Computed values

When RbNaInF5 in C2/c is calculated with DFT (r2SCAN), the distance to the convex hull is 43 meV per atom, the cohesive energy (E_coh) is 4.01 eV atom⁻¹ and the ρ_calc is 3.70 g/cc.
When a Ca atom occupying a La lattice site in hexagonal La2O3 (at the defect's most favorable μ limit) is calculated with r²SCAN with HSE06 band edges (remark: further charges may be stable), the defect formation energy of the -1 charge state for EF at the valence band edge is 2.51 eV.
When Y3Pt4In2 in C2/m is calculated with DFT (r2SCAN), the average QTAIM atomic volume of Y is 15.5 Å³, the average QTAIM atomic volume of Pt is 27.1 Å³ and the average QTAIM atomic volume of In is 20.2 Å³.
We ran HSE06+SOC on Ag4Hg3Sn2Se9 in P1 and found that its intrinsic electrical conductivity in the most conductive direction divided by the relaxation time at 600 K is 0.00045 ×10¹⁸ per Ω m s, its intrinsic electrical conductivity in the most conductive direction divided by the relaxation time at 900 K is 0.019 ×10¹⁸ per Ω m s, its undoped conductivity-to-relaxation-time ratio in the second most conductive principal direction at 600 K is 0.00043 ×10¹⁸ per Ω m s, its undoped conductivity-to-relaxation-time ratio in the second most conductive principal direction at 900 K is 0.018 ×10¹⁸ per Ω m s, its smallest principal value of intrinsic σ/τ at 600 K is 0.00033 ×10¹⁸ per Ω m s and its smallest principal value of intrinsic σ/τ at 900 K is 0.015 ×10¹⁸ per Ω m s.
When Ca2PtGe3 in P6/mmm is calculated with DFT (r2SCAN), the energy below which phonons contribute half of the electrical resistivity at 77 K is 10 meV.
We ran r²SCAN+rVV10 on La3ScSb2 in Immm and found that its ε2^inter(0.5 eV) is 45, its ε2^inter(0.75 eV) is 28, its ε2^inter(1 eV) is 22, its ε2^inter(1.25 eV) is 18, its ε2^inter(1.5 eV) is 14 and its ε2^inter(2 eV) is 9.5.
We ran r²SCAN+rVV10 on Sn2Se3S in Pm and found that its mdh* is 1.8 m₀, its effective density of states in the valence band at 300 K is 6.2e+19 per cm³ and its E(VB) − E(VB−1) is 0.08 eV.
We ran DFT (r2SCAN) on Pt2MnIn in I4/mmm and found that its ħω_p is 6.04 eV, its √⟨v_F²⟩ is 8.70 ×10⁵ m/s, its ρ·λ is 12.8 ×10⁻¹⁶ Ω m², its plasma frequency along the direction where it is lowest is 4.81 eV, its Drude plasma energy (maximum over directions) is 7.94 eV and its product of resistivity and electron mean free path along the most favourable axis is 6.98 ×10⁻¹⁶ Ω m².
We ran DFT (r2SCAN) on Sc3Mg2Pd3 in P63/mcm and found that its PDOS(EF) of scandium 3d orbitals per eV per atom of Sc is 1.33 and its PDOS(EF) of palladium 4d orbitals per eV per atom of Pd is 0.14.
We ran DFT (PBEsol) on LaSO3Cl in P21/m and found that its average volume per atom is 22.2 Å³/atom.
When SrHOF in P63mc is calculated with MVS, the me* is 0.52 m₀.
When Cu4Ag3 in C2/m is calculated with DFT (r2SCAN), the electronic DOS at the Fermi energy is 0.27 per eV per atom.
We ran BLYP on NaMgSbCl6 in P312 (remark: doubtful) and found that its mh* (harmonic average over directions) is 2.781 m₀.
We ran G0W0+BSE on Cs2CaH4 in I4/mmm and found that its electron–hole binding energy of the lowest direct excitonic state is 0.744 eV, its excitation energy of the lowest-lying bright excitonic state is 5.025 eV and its real part of the complex refractive index at 589 nm with excitonic effects is 1.798.
When La2Rh3Si5 in Ibam is calculated with DFT (r2SCAN), the resistivity–mean free path product along the worst axis is 35.9 ×10⁻¹⁶ Ω m².
When Rb2HfBr4I2 in C2/m (-1.2% [010] uniaxial strain) is calculated with DFT (PBEsol), the average volume per atom is 36.2 Å³/atom.
We ran hybrid DFT (HSE06) on an Y atom occupying a Ca lattice site in orthorhombic Ca2Sn (Wyck. 4c, x/a = 0.16, y/b = 0.25, z/c = 0.57) (remark: further charges may be stable) and found that its (+/0) donor level above the valence band is 0.39 eV and its (+/0) donor level below the conduction band is 0.00 eV.
We ran DFT (r2SCAN) on YMnPdSi2 in I-4m2 and found that its ħω_p is 2.40 eV, its √⟨v_F²⟩ is 3.44 ×10⁵ m/s, its ρ·λ is 31.2 ×10⁻¹⁶ Ω m², its plasma frequency along the direction where it is lowest is 2.24 eV, its Drude plasma energy (maximum over directions) is 2.70 eV and its product of resistivity and electron mean free path along the most favourable axis is 24.5 ×10⁻¹⁶ Ω m².
When the (110) facet of PuRu in Pm-3m (9.4 Å slab) is calculated with DFT-LDA (remark: doubtful), the magnetic moment per atom is 2.18 μB/atom.
We ran DFT (r2SCAN) on MnFeGe in P-3m1 and found that its average QTAIM atomic volume of Mn is 11.3 Å³, its average QTAIM atomic volume of Fe is 12.1 Å³ and its average QTAIM atomic volume of Ge is 16.0 Å³.
We ran DFT (r2SCAN) on a neutral vacant Li site in ilmenite-type LiNbO3 (Li-rich growth conditions) and found that its energy of formation is 6.05 eV.
When AgCu2Cd2V3O12 in I41/a (temperature: 300) is calculated with Boltzmann equation in r²SCAN, the average phonon linewidth-to-frequency ratio at 300 K from the Boltzmann transport equation with r2SCAN is 6.73 % and the off-diagonal fraction κOD/κL at 300 K (BTE, r2SCAN) is 73.73 %.
When Nb2RuPt6 in C2/m is calculated with DFT (r2SCAN), the CIE 1976 lightness is 82, the a* value is 0.00, the CIELAB b* (+ yellow, − blue) is -3 and the metric chroma C*ab is 3.
When the (331) facet of CoN in F-43m is calculated with DFT (r2SCAN), the surface energy γ is 1.51 J m⁻².